HfFeBC (space group P4/nmm) by PBEsol+DMFT (remark: not the ground state) => Sommerfeld coefficient γ 12.364 mJ/(mol K²)
Cu2Ta3S6 (space group Cmc21) by r2SCAN => energy above the convex hull 0.0 meV per atom, energy of cohesion 5.54 eV atom⁻¹, DOS(EF) 0.26 per eV per atom, unenhanced Sommerfeld coefficient γ 6.7 mJ/(mol K²), volumetric mass density 7.51 g/cm3, energy of formation including the spin-orbit interaction -1.040 eV atom⁻¹
ScZr₂As (space group Cmcm) by r2SCAN => energy above the convex hull 39 meV per atom, energy of cohesion 5.37 eV atom⁻¹, DOS(EF) 0.54 per eV per atom, unenhanced Sommerfeld coefficient γ 5.08 mJ/(mol K²), volumetric mass density 5.94 g/cm3
Pd₉Zn₂Bi (space group P4/mmm) by r2SCAN => energy above the convex hull 44 meV per atom, energy of cohesion 3.80 eV atom⁻¹, DOS(EF) 0.80 per eV per atom, unenhanced Sommerfeld coefficient γ 22.6 mJ/(mol K²), volumetric mass density 11.63 g/cm3, energy of formation including the spin-orbit interaction -0.273 eV atom⁻¹
Ca2PtAu (space group Fm-3m) by r2SCAN => lowest optical phonon frequency at Γ (imaginary shown as negative) 52.28 cm⁻¹, average linear thermal expansion coefficient at room temperature 18.27 ppm/K, mode-averaged Grüneisen parameter at room temperature 1.983, constant-pressure heat capacity at room temperature 100.88 J/(mol K), entropy at 298.15 K 181.88 J/(mol K)
PtZn₂In (space group P6₃/mmc) by r2SCAN => energy above the convex hull 127 meV per atom, energy of cohesion 3.09 eV atom⁻¹, DOS(EF) 0.23 per eV per atom, unenhanced Sommerfeld coefficient γ 2.16 mJ/(mol K²), volumetric mass density 10.49 g/cm3, energy of formation including the spin-orbit interaction -0.319 eV atom⁻¹
Fe₅Co₆Ga (space group Immm) by r2SCAN => energy above the convex hull 0.0 meV per atom, energy of cohesion 4.78 eV atom⁻¹, DOS(EF) 0.18 per eV per atom, unenhanced Sommerfeld coefficient γ 5.0 mJ/(mol K²), volumetric mass density 8.47 g/cm3
Hf₃Mo (space group Immm) by r2SCAN => energy above the convex hull 47 meV per atom, energy of cohesion 6.19 eV atom⁻¹, DOS(EF) 0.83 per eV per atom, unenhanced Sommerfeld coefficient γ 7.84 mJ/(mol K²), volumetric mass density 12.86 g/cm3, energy of formation including the spin-orbit interaction -0.017 eV atom⁻¹
Ba2AuSi3 (space group Fddd) by r2SCAN => energy above the convex hull 0.0 meV per atom, energy of cohesion 4.24 eV atom⁻¹, DOS(EF) 0.15 per eV per atom, unenhanced Sommerfeld coefficient γ 2.10 mJ/(mol K²), volumetric mass density 5.87 g/cm3, energy of formation including the spin-orbit interaction -0.669 eV atom⁻¹
InGaF₆ (space group R3̄) by r2SCAN => vibrational entropy at 50 K 14.4 J/(mol K), vibrational entropy at 100 K 51.2 J/(mol K), vibrational entropy at 200 K 127.2 J/(mol K), vibrational entropy at 298 K 188.0 J/(mol K), vibrational entropy at 600 K 313.6 J/(mol K), vibrational entropy at 1000 K 412.8 J/(mol K)
Sc₅TiZn₆ (space group Cmmm) by r2SCAN => energy above the convex hull 15 meV per atom, energy of cohesion 3.17 eV atom⁻¹, DOS(EF) 0.65 per eV per atom, unenhanced Sommerfeld coefficient γ 18.4 mJ/(mol K²), volumetric mass density 5.12 g/cm3
Sc2RhAs2 (space group P63/mmc) by r2SCAN => energy above the convex hull 105 meV per atom, energy of cohesion 5.11 eV atom⁻¹, DOS(EF) 0.25 per eV per atom, unenhanced Sommerfeld coefficient γ 2.95 mJ/(mol K²), volumetric mass density 6.25 g/cm3